Calculated properties

half-Heusler HfPtGe
functional: PET-MAD-S 1.6 (machine-learned potential)
unit-cell volume: 229.4 Å³
number of atoms in the cell: 12
volume per atom: 19.12 Å³

Y2AgAl [P4/mmm]
functional: DFT (r2SCAN)
unit-cell volume (4 atoms): 96.00 Å³

CrVSe3 [P21/m]
functional: r²SCAN+rVV10
unit-cell volume: 198.6 Å³
number of atoms in the cell: 10

Ge2Bi2S5 [Cm]
functional: MACE-MPA-0 (machine-learned potential)
unit-cell volume (18 atoms): 468.8 Å³

RbBiS2 [R-3m]
functional: PET-MAD-S 1.6 (machine-learned potential)
unit-cell volume (hexagonal axes): 348.3 Å³
number of atoms in the cell: 12

Ag6CdGa [P4/mmm]
functional: DFT (r2SCAN)
unit-cell volume: 139.4 Å³
number of formula units Z: 1
volume per atom: 17.43 Å³

TlKS [Pnma]
functional: SevenNet-l3i5 (machine-learned potential)
unit-cell volume: 389.2 Å³
number of formula units Z: 4
volume per atom: 32.43 Å³

Mo4Cr9 [R-3m]
functional: hybrid DFT (HSE06)
unit-cell volume (hexagonal axes): 492.7 Å³
number of atoms in the cell: 39

NaMn2O4 [C2/m]
functional: DFT (PBE)
unit-cell volume: 314.2 Å³
number of formula units Z: 4
volume per atom: 11.22 Å³

Ni4SiGe [P-6m2]
functional: DFT (PBEsol)
unit-cell volume: 66.38 Å³
number of formula units Z: 1

layered LiMoO2 [R-3m]
functional: HSE12s
unit-cell volume (hexagonal axes): 103.9 Å³
number of formula units Z: 3
volume per atom: 8.657 Å³

Cu2GaAsSe4 [I-4]
functional: PBEsol+D3
unit-cell volume (16 atoms): 366.2 Å³

SrPt2ZnSi2 [P-3m1]
functional: DFT (r2SCAN)
unit-cell volume (Z = 1): 111.8 Å³
volume per atom: 18.63 Å³

VNi4Pt [F-43m]
functional: DFT (r2SCAN)
unit-cell volume: 279.1 Å³
number of atoms in the cell: 24
volume per atom: 11.63 Å³

BeAl [R-3m]
functional: MACE-MPA-0 (machine-learned potential)
unit-cell volume (hexagonal axes, Z = 3): 76.47 Å³

WRhPt [I4mm]
functional: DFT (r2SCAN)
unit-cell volume: 89.64 Å³
number of formula units Z: 2